{"formula": "covellite CuS", "sg": "P6₃/mmc", "xc": "r2SCAN+D3(BJ)", "unit cell volume (12 atoms) [Å³]": 197.2}
{"formula": "AlNi₂CaAs", "sg": "I-4m2", "xc": "r2SCAN meta-GGA", "unit cell volume [Å³]": 163.0, "number of formula units Z": 2}
{"formula": "Mg6Tl2N", "sg": "Fm-3m", "xc": "AM05", "unit cell volume (36 atoms) [Å³]": 693.6}
{"formula": "ZnRuY₂", "sg": "P4/mmm", "xc": "vdW-DF-cx", "unit cell volume [Å³]": 81.48, "number of formula units Z": 1}
{"formula": "InHgRbF₆", "sg": "P312", "xc": "HISS+SOC", "unit cell volume [Å³]": 178.7, "number of formula units Z": 1, "volume per atom [Å³]": 19.86}
{"formula": "La₆SbTe₃S₂", "sg": "C2/m", "xc": "r2SCAN meta-GGA", "unit cell volume [Å³]": 754.3, "number of atoms in the cell": 24}
{"formula": "D03 GaFe₃", "sg": "Fm-3m", "xc": "r2SCAN meta-GGA", "unit cell volume (16 atoms) [Å³]": 194.0}
{"formula": "Ru2PtNi2Si10", "sg": "R3m", "xc": "vdW-DF-C09", "unit cell volume (hexagonal axes, Z = 3) [Å³]": 661.3}
{"formula": "chalcopyrite GaAgS₂", "xc": "r2SCAN+D3(BJ)-ATM", "unit cell volume [Å³]": 340.2, "number of atoms in the cell": 16}
{"formula": "LaGe2NbO8", "sg": "I-4m2", "xc": "PET-OMat-S (machine-learned potential)", "unit cell volume (Z = 2) [Å³]": 314.8}
{"formula": "CoTiH₅", "sg": "P4/mmm", "xc": "r2SCAN meta-GGA", "unit cell volume (Z = 1) [Å³]": 39.90, "volume per atom [Å³]": 5.700}
{"formula": "Cu₆Sc₅Y", "sg": "Immm", "xc": "r2SCAN meta-GGA", "unit cell volume (24 atoms) [Å³]": 421.7, "volume per atom [Å³]": 17.57}
{"formula": "Ag₄AsF", "sg": "R-3m", "xc": "DFT (PBEsol)", "unit cell volume (hexagonal axes) [Å³]": 299.0, "number of formula units Z": 3}
{"formula": "Zn₄CdO₅", "sg": "C2/m", "xc": "DFT (PBEsol)", "unit cell volume [Å³]": 207.1, "number of formula units Z": 2, "volume per atom [Å³]": 10.35}
{"formula": "Al₅CuNbTi", "sg": "P4/mmm", "xc": "r2SCAN+rVV10", "unit cell volume [Å³]": 123.0, "number of formula units Z": 1}
{"formula": "Zn4As2S", "sg": "P4/mmm", "xc": "DFT (PBE)", "unit cell volume [Å³]": 138.9, "number of formula units Z": 1}
{"formula": "ZnMg₅O₆", "sg": "P2/m", "xc": "PET-OMat-S (machine-learned potential)", "unit cell volume [Å³]": 116.8, "number of formula units Z": 1, "volume per atom [Å³]": 9.732}
{"formula": "MgZnO2", "sg": "P4/mmm", "xc": "DFT (PBEsol)", "unit cell volume [Å³]": 38.24, "number of formula units Z": 1}
{"formula": "SrTa2O6", "sg": "P-31m", "xc": "HSE06 hybrid DFT", "unit cell volume [Å³]": 130.2, "number of atoms in the cell": 9, "volume per atom [Å³]": 14.47}
{"formula": "AlCuNiPt", "sg": "Pmmm", "xc": "DFT (PBEsol)", "unit cell volume (4 atoms) [Å³]": 49.85}
{"formula": "AgLaSb₂", "sg": "P4/nmm", "xc": "PET-OMAD-S (machine-learned potential)", "unit cell volume (Z = 2) [Å³]": 203.8}
{"formula": "antiperovskite Ca3SnO", "sg": "Pm-3m", "xc": "PBE0", "unit cell volume (5 atoms) [Å³]": 112.8}
{"formula": "Nb₃Zr₃SiAs₂", "sg": "P-62m", "xc": "SevenNet-0 (machine-learned potential)", "unit cell volume (Z = 1) [Å³]": 167.5}
{"formula": "Al4AsN3", "sg": "Cm", "xc": "DFT (PBEsol)", "unit cell volume [Å³]": 208.7, "number of formula units Z": 2}
{"formula": "GdCe₂O₃", "sg": "P-3m1", "xc": "SevenNet-0 (machine-learned potential)", "unit cell volume [Å³]": 90.87, "number of atoms in the cell": 6}
{"formula": "Cu2CoO4", "sg": "Fd-3m", "xc": "r2SCAN+U", "unit cell volume [Å³]": 562.2, "number of formula units Z": 8, "volume per atom [Å³]": 10.04}
{"formula": "CdTbCsSe₃", "sg": "Cmcm", "xc": "BLYP", "unit cell volume (24 atoms) [Å³]": 854.9}
{"formula": "PtNb₂", "sg": "I4/mcm", "xc": "HISS+SOC", "unit cell volume (Z = 4) [Å³]": 208.9}
{"formula": "IrSbTe", "sg": "P2₁3", "xc": "r2SCAN meta-GGA", "unit cell volume [Å³]": 268.1, "number of formula units Z": 4, "volume per atom [Å³]": 22.34}
{"formula": "Zn₄Ca₃", "sg": "Immm", "xc": "MACE-MPA-0 (machine-learned potential)", "unit cell volume [Å³]": 344.9, "number of formula units Z": 2}
{"formula": "Pd₃IrSi₄", "sg": "P4mm", "xc": "r2SCAN meta-GGA", "unit cell volume (Z = 1) [Å³]": 112.6}
{"formula": "PdZrSb₂", "sg": "P4/nmm", "xc": "r2SCAN meta-GGA", "unit cell volume (8 atoms) [Å³]": 169.9, "volume per atom [Å³]": 21.24}